Simulation summary

Formula	Space group	System	Functional	Remark	Net moment [μB per atom]
SiC	Aem2	-	GGA-PBE	-	0.00
Au3Cs3Sb2	#166	-	HSEsol	-	0.00
palladium monosulfide (PdS)	#131	-	r2SCAN+rVV10	-	0.00
Cs2KSb	#194	-	r2SCAN+rVV10	-	0.00
Cs4P4Pb3S15	#1	-	r²SCAN	-	0.00
IrAl2Ge3	I4cm	-	GGA-PBEsol	-	0.00
Rh2Te3	#162	-	r²SCAN	the magnetic order is undecided	0.03
CoSiW	#62	-	r2SCAN+rVV10	-	0.00
Eu2HfO4	#14	-	GGA-PBE	-	2.00
magnesium diazide (Mg(N3)2)	#164	-	r2SCAN+rVV10	-	0.00
Lu3IrSiTe2	R3m	-	r²SCAN	-	0.00
MnAs8Te	P21/m	-	r²SCAN	-	0.00
BaGaGeNi2	#62	-	r2SCAN+rVV10	-	0.00
Rb3Au3PbTe	R3m	-	r2SCAN+rVV10	-	0.00
rutile plumbic oxide	-	-	r²SCAN	-	0.00
Ge5Ni3Pr2	#72	-	r²SCAN	4f moments left out	0.00
Cl2Li3MgN	#160	-	r²SCAN	-	0.00
KSbTe2	#166	-	r²SCAN	-	0.00
lanthanum oxide bromide (LaOBr)	#129	-	r2SCAN+D3	-	0.00
HfMoB4	P6/mmm	-	r²SCAN	-	0.00
AsClCo2O3	#40	-	r2SCAN+U	-	0.00
Ge3Ir2Lu3	#63	-	GGA-PBE	-	0.00
Al2BaSi2	#139	-	r²SCAN	-	0.00
lanthanum disilicide (LaSi2)	#191	-	r²SCAN	-	0.00
CaMn3Te4	#43	-	r2SCAN+rVV10	-	0.00
HfSiTa	#62	-	GGA-PBE	-	0.00
B3CsO14Pb3S2	#156	-	r2SCAN+rVV10	-	0.00
Ba3Sr2Ge3	I-42m	-	r²SCAN	-	0.00
cubic antiperovskite INa3O	-	-	r2SCAN+rVV10	-	0.00
HNi3Si	#221	-	r²SCAN	-	0.00
rutile VO2	P42/mnm	(001) surface, 5.6 Å film	DFT-LDA	-	0.31
Be5CuLi	#187	-	r²SCAN	-	0.00